Computed values

F6MoSb (space group R-3); TM (remark: another spin order may be lower); net magnetisation 3.00 μB per formula unit